monoclinic Ti5O (C2/c) | DFT (r2SCAN) | magnetic moment: 0.00 μB per atom
tetragonal Ba9H2F16 (I4/mmm) | r2SCAN+rVV10 | magnetic moment: 0.00 μB per atom
rhombohedral Y4BSe3 (R-3m) | DFT (r2SCAN) (remark: the magnetic order is undecided) | magnetic moment: 0.05 μB per atom
MnAu2Ga (Fm-3m) | BLYP | magnetic moment: 0.99 μB per atom
monoclinic Ca3Mn2N4 (C2/m) | DFT (r2SCAN) | magnetic moment: 0.00 μB per atom
tetragonal Au2MoO4(CO2) (I-42m) | r2SCAN+rVV10 | magnetic moment: 0.00 μB per atom
ZnSiN2 (R-3m) | DFT (r2SCAN) | magnetic moment: 0.00 μB per atom
cubic Co21Ga2B6 (Fm-3m) | DFT (r2SCAN) | magnetic moment: 0.89 μB per atom
monoclinic Ru2O5 (C2/c) | DFT (r2SCAN) | magnetic moment: 0.00 μB per atom
MgCrAlO4 spinel (Imma) | hybrid DFT (HSE06) | magnetic moment: 0.43 μB per atom
BaRhF6 (R-3m) | TM | magnetic moment: 0.12 μB per atom
triclinic TlSr4Hf12TaO32 (P-1) | hybrid DFT (HSE06) | magnetic moment: 0.00 μB per atom